Within r²SCAN+U, Y2VO5 (P212121) is found to have a magnetisation of 0.11 T. ZrTa3Ru4 (Pmmm) was studied in r2SCAN, where its magnetisation equals 0.12 T and its spin polarisation at Fermi level equals 31 %. Yb2CdO2(SO4) (P-1) was studied in r2SCAN, where its magnetisation equals 0.080 T and its spin polarisation at Fermi level equals -100 %. Within r²SCAN+rVV10, TlZn2NpBr8 (R-3) is found to have a magnetisation of 0.12 T.